Crystal & Symmetry & Theory & Result \\
\hline
RbTlPaBr6 & P-31c & r2SCAN+rVV10 shifted to the HSE06 gap & direct absorption edge (α = 1 μm⁻¹) 4.57 eV; calculated E$_{onset}$ − E$_{g}$ 1.29 eV; direct absorption edge (α = 10 μm⁻¹) 5.71 eV; α at 589 nm (direct transitions only) 0.00 per μm; ideal PCE at 0.5 μm absorber thickness (direct transitions only) 0.1 % \\
Gd3O4Br & Cmcm & HSE & calculated bandgap energy 5.50 eV \\